Compound & Space group & System & Theory & Remark & Result \\
\hline
Ga3MnSc2 & Fmmm, No. 69 & - & DFT-r2SCAN & - & d ln M/d ln V 0.59; inverse volume compressibility 85.5 GPa \\
Tl3Br5Cl & C2/m, No. 12 & - & r2SCAN+rVV10 & - & average Bader volume of Tl 25.1 Å³; average Bader volume of Br 37.1 Å³; average Bader volume of Cl 31.0 Å³ \\
D023 MnPd3 & I4/mmm & - & DFT-PBEsol & - & spin-resolved plasma frequency ω_p (each spin) 2.6 eV; density of states at the Fermi level per spin 0.43 per eV per atom; λ_ep in each spin channel 0.21; spin-resolved λ_tr (either spin channel) 0.21 \\
Sc5Sb4Te & I4/m, No. 87 & - & r2SCAN+rVV10 & - & free-carrier plasma frequency 3.16 eV; r.m.s. Fermi speed 6.15 ×10⁵ m/s; bulk resistivity × electron mean free path 30.7 ×10⁻¹⁶ Ω m²; smallest intraband plasma frequency 3.12 eV; maximum plasma frequency 3.25 eV; resistivity × MFP along the best axis 29.0 ×10⁻¹⁶ Ω m² \\
Ba2CaPuO6 & C2/m & - & r2SCAN+U & - & average net Bader charge per Ba atom 1.59 e; average net Bader charge per Ca atom 1.58 e; average net Bader charge per Pu atom 2.62 e; average net Bader charge per O atom -1.23 e \\
Zn3Pt4Mn2 & C2/m, No. 12 & - & DFT-r2SCAN & - & mean atomic volume 14.4 Å³/atom \\
Cu3(TeO3)2Br2 & C2/m & - & r2SCAN+rVV10 & - & mass density 5.19 g/cc \\
NbCoRhIr & Pmmm & - & DFT-r2SCAN & - & Nb-site V_zz 2.47 ×10²¹ V/m²; (V_xx − V_yy)/V_zz at the Nb site 0.36; magnitude of C_Q(Nb) 19.1 MHz; highest NQR transition frequency for Nb 3.15 MHz; Co-site V_zz -3.81 ×10²¹ V/m²; (V_xx − V_yy)/V_zz at the Co site 0.63 \\
Be3SrO4 & P-62c, No. 190 & C(O) center, 2d (2/3, 1/3, z) with z = 0.25 & r2SCAN with HSE06 band edges & further charges may be stable & number of unpaired electrons (q = +4) 0.00; number of unpaired electrons (q = +3) 1; number of unpaired electrons (q = +2) 0.00; number of unpaired electrons (q = 0) 2; number of unpaired electrons (q = -1) 1; number of unpaired electrons (q = -2) 0.00 \\
BiZnTi & I4/mmm, No. 139 & - & DFT-r2SCAN & - & lowest ω_opt(Γ) (< 0 if imaginary) 67.44 1/cm \\
BaCrSeO6 & C2 & - & DFT-r2SCAN & - & pressure coefficient of the band gap dE_g/dP -3.5 meV/GPa; theoretical hydrostatic deformation potential of the gap (dE_g/dlnV) 0.36 eV; theoretical hydrostatic deformation potential of the lowest direct gap (dE/d ln V) 0.32 eV; d ln M/d ln V 0.27; inverse volume compressibility 104 GPa \\
chiolite Al3Na5F14 & - & - & DFT-r2SCAN & has imaginary modes; without LO-TO splitting & ω_max(Γ) 717 1/cm \\
FeSi2 & P4/mmm & -2% uniaxial strain along [001] & rVV10 & - & lowest ω_opt(Γ) (< 0 if imaginary) 226.6 1/cm \\
RbC4N5 & P21/c & electrons & HSE06 + SOC & The electrons are so heavy that they may hop rather than move in bands, which the calculation assumes & Seebeck coefficient S at T = 600 K and doping concentration 1e+18 cm⁻³ -734 μV K⁻¹; Seebeck coefficient S at T = 600 K and doping concentration 1e+19 cm⁻³ -535 μV K⁻¹; Seebeck coefficient S at T = 600 K and doping concentration 1e+20 cm⁻³ -336 μV K⁻¹; Seebeck coefficient S at T = 600 K and doping concentration 1e+21 cm⁻³ -131 μV K⁻¹ \\
IrZrSr2O6 & Fm-3m, No. 225 & - & DFT-r2SCAN & - & free-carrier plasma frequency 2.20 eV; r.m.s. Fermi speed 2.92 ×10⁵ m/s; bulk resistivity × electron mean free path 30.9 ×10⁻¹⁶ Ω m²; current spin polarisation P -100 % \\
SnInScI6 & P312, No. 149 & - & r2SCAN+rVV10 & - & electron DOS effective mass 8.8 m₀; effective conduction band density of states (300 K) 6.6e+20 per cm³; energy separation to the next conduction band 0.00 eV; hole effective mass 1.3 m₀; density of states effective mass of holes 1.8 m₀; valence-band effective DOS at 300 K 6.3e+19 per cm³ \\
AlSi2P & I-42d & (116) surface & DFT-r2SCAN & - & surface energy σ 0.96 J m⁻² \\
Zr3Co8Ga & R3m & - & DFT-r2SCAN & - & ΔE_f -0.22 eV per atom \\
YBiP2O8 & I-4m2, No. 119 & - & DFT-r2SCAN & - & orientationally averaged static dielectric constant ε(0) 13.9; average polar optical phonon (POP) energy 60 meV; mean phonon energy 57 meV \\
FeCs2O4 & Pnma, No. 62 & (001) surface & RPBE & relaxed again to a c axis 7% longer than its try's & RPBE ΔE_ads(*O) 3.23 eV; RPBE ΔE_ads(*Cl) 0.40 eV; oxygen adsorption energy minus chlorine adsorption energy calculated with the RPBE functional 2.83 eV \\
Ruddlesden-Popper Al2La2SrO7 & - & V(Sr) center & r2SCAN with HSE06 band edges & - & number of unpaired electrons (q = -1) 1; number of unpaired electrons (q = -2) 0.00 \\
PdIrCa2I & P-6m2, No. 187 & - & DFT-r2SCAN & - & ΔE_f -0.88 eV per atom \\
Rb2BeSe2 & Ibam & - & r2SCAN+rVV10 & - & magnitude of C_Q(Be) 0.073 MHz; highest NQR transition frequency for Be 0.041 MHz; Se-site V_zz -9.09 ×10²¹ V/m²; (V_xx − V_yy)/V_zz at the Se site 0.25 \\
scheelite-type LaAsO4 & - & - & DFT-PBEsol & without LO-TO splitting & ω_max(Γ) 804 1/cm \\